Calculated properties

Compound, Space group, Functional, Result
yttrium telluride (Y2Te), C2/m, r2SCAN+rVV10, Y 4d orbital occupancy per atom 2.2; normalized first moment of the occupied Y 4d projected density of states about EF -1.78 eV; Te 5s orbital occupancy per atom 1.6; normalized first moment of the occupied Te 5s projected density of states about EF -12.59 eV; Te 5p orbital occupancy per atom 4.4; normalized first moment of the occupied Te 5p projected density of states about EF -4.35 eV
zirconium gold boride (Zr4Au2B), Fd-3m, PBEsol, shear elastic modulus 39 GPa; E 108 GPa